Simulation summary

MgHfIrAl [F-43m] was studied in r2SCAN, where its length of lattice vector a equals 6.380 Å, its ρ_calc equals 10.79 g/cc and its mean nearest-neighbour distance equals 2.762 Å. In4GaAsSb4 [Imm2] (+1.6% (001) biaxial strain) was studied in r2SCAN, where its length of lattice vector a equals 4.597 Å, its b-axis lattice constant equals 4.597 Å, its cell parameter along the c axis equals 31.29 Å, its ρ_calc equals 5.480 g/cc, its mean nearest-neighbour distance equals 2.757 Å and its shortest bond length from As to its first coordination sphere equals 2.706 Å. Within r2SCAN0, hexagonal tungsten carbide [P-6m2] is found to have a length of lattice vector a of 2.894 Å and a cell parameter along the c axis of 2.822 Å. In experiments on it, a = 2.9, c = 2.8 Å (hexagonal).